When half-Heusler HfIrSb (space group F-43m) is calculated with r2SCAN, the frequency of the highest phonon mode is 207 1/cm, the highest LO phonon frequency at Γ is 204 1/cm, the average phonon frequency ⟨ω⟩ is 144 1/cm, the Debye temperature from the first moment of the phonon density of states is 277 K, the largest phonon DOS gap is 0 1/cm and the zero-point energy is 26.8 meV/atom.
When Ba<sub>3</sub>Al<sub>2</sub>Sn<sub>2</sub> (space group No. 71) is calculated with r2SCAN, the frequency of the highest phonon mode is 370 1/cm, the average phonon frequency ⟨ω⟩ is 119 1/cm, the Debye temperature from the first moment of the phonon density of states is 229 K, the largest phonon DOS gap is 88 1/cm, the zero-point energy is 22.2 meV/atom and the constant-volume specific heat capacity at 298 K is 0.239 kJ/(kg K).
We ran r2SCAN on CaB<sub>4</sub>O<sub>6</sub>F<sub>2</sub> (space group No. 2) and found that its frequency of the highest phonon mode is 1535 1/cm, its highest LO phonon frequency at Γ is 1528 1/cm, its average phonon frequency ⟨ω⟩ is 617 1/cm, its Debye temperature from the first moment of the phonon density of states is 1184 K, its largest phonon DOS gap is 111 1/cm and its zero-point energy is 114.8 meV/atom.
When BaSrAuP (space group No. 216) is calculated with r2SCAN+rVV10, the frequency of the highest phonon mode is 221 1/cm, the highest LO phonon frequency at Γ is 221 1/cm, the average phonon frequency ⟨ω⟩ is 100 1/cm, the Debye temperature from the first moment of the phonon density of states is 193 K, the largest phonon DOS gap is 10 1/cm and the zero-point energy is 18.7 meV/atom.
We ran r2SCAN on CaFe2PN (space group Cmcm) (remark: may be too low, without LO-TO splitting) and found that its frequency of the highest phonon mode is 773 1/cm.
We ran r2SCAN on Ba<sub>3</sub>In<sub>2</sub>O<sub>6</sub> (space group No. 139) and found that its frequency of the highest phonon mode is 640 1/cm, its highest LO phonon frequency at Γ is 618 1/cm, its average phonon frequency ⟨ω⟩ is 235 1/cm, its Debye temperature from the first moment of the phonon density of states is 451 K, its largest phonon DOS gap is 0 1/cm and its zero-point energy is 43.7 meV/atom.
We ran r2SCAN on ScGaO<sub>3</sub> (space group No. 15) and found that its frequency of the highest phonon mode is 778 1/cm, its highest LO phonon frequency at Γ is 775 1/cm, its average phonon frequency ⟨ω⟩ is 383 1/cm, its Debye temperature from the first moment of the phonon density of states is 735 K, its largest phonon DOS gap is 0 1/cm and its zero-point energy is 71.2 meV/atom.
When AuCrSnSe<sub>3</sub> (space group No. 63) is calculated with r2SCAN (remark: may be too low, without LO-TO splitting), the frequency of the highest phonon mode is 261 1/cm.
When FeGe(BO3)2 (space group P-1) is calculated with r2SCAN+U, the frequency of the highest phonon mode is 1404 1/cm, the highest LO phonon frequency at Γ is 1404 1/cm, the average phonon frequency ⟨ω⟩ is 559 1/cm, the Debye temperature from the first moment of the phonon density of states is 1072 K, the largest phonon DOS gap is 260 1/cm and the zero-point energy is 103.9 meV/atom.
We ran r2SCAN on brenkite (Ca<sub>2</sub>(CO<sub>3</sub>)F<sub>2</sub>) and found that its frequency of the highest phonon mode is 1569 1/cm, its highest LO phonon frequency at Γ is 1569 1/cm, its average phonon frequency ⟨ω⟩ is 436 1/cm, its Debye temperature from the first moment of the phonon density of states is 835 K, its largest phonon DOS gap is 320 1/cm and its zero-point energy is 81.0 meV/atom.
We ran r2SCAN+rVV10 on C<sub>6</sub>H<sub>2</sub>NF<sub>5</sub> (space group No. 9) and found that its frequency of the highest phonon mode is 3676 1/cm, its highest LO phonon frequency at Γ is 3676 1/cm, its average phonon frequency ⟨ω⟩ is 814 1/cm, its Debye temperature from the first moment of the phonon density of states is 1561 K, its largest phonon DOS gap is 1868 1/cm and its zero-point energy is 151.3 meV/atom.
We ran r2SCAN on YbGa<sub>2</sub> (space group No. 194) and found that its frequency of the highest phonon mode is 217 1/cm, its average phonon frequency ⟨ω⟩ is 128 1/cm, its Debye temperature from the first moment of the phonon density of states is 245 K, its largest phonon DOS gap is 0 1/cm, its zero-point energy is 23.8 meV/atom and its constant-volume specific heat capacity at 298 K is 0.231 kJ/(kg K).
When K<sub>3</sub>Cu<sub>3</sub>As<sub>2</sub> (space group No. 166) is calculated with r2SCAN, the frequency of the highest phonon mode is 298 1/cm, the highest LO phonon frequency at Γ is 298 1/cm, the average phonon frequency ⟨ω⟩ is 125 1/cm, the Debye temperature from the first moment of the phonon density of states is 239 K, the largest phonon DOS gap is 36 1/cm and the zero-point energy is 23.2 meV/atom.
We ran r2SCAN+U on monoclinic La<sub>2</sub>ZnMnO<sub>6</sub> and found that its frequency of the highest phonon mode is 679 1/cm, its average phonon frequency ⟨ω⟩ is 316 1/cm, its Debye temperature from the first moment of the phonon density of states is 605 K, its largest phonon DOS gap is 31 1/cm, its zero-point energy is 58.7 meV/atom and its constant-volume specific heat capacity at 298 K is 0.406 kJ/(kg K).
When ScO<sub>2</sub> (space group No. 12) is calculated with r2SCAN, the frequency of the highest phonon mode is 963 1/cm, the average phonon frequency ⟨ω⟩ is 403 1/cm, the Debye temperature from the first moment of the phonon density of states is 773 K, the largest phonon DOS gap is 257 1/cm, the zero-point energy is 74.9 meV/atom and the constant-volume specific heat capacity at 298 K is 0.712 kJ/(kg K).
When CuBeGaSe<sub>3</sub> (space group No. 8) is calculated with r2SCAN, the frequency of the highest phonon mode is 532 1/cm, the highest LO phonon frequency at Γ is 532 1/cm, the average phonon frequency ⟨ω⟩ is 207 1/cm, the Debye temperature from the first moment of the phonon density of states is 397 K, the largest phonon DOS gap is 130 1/cm and the zero-point energy is 38.5 meV/atom.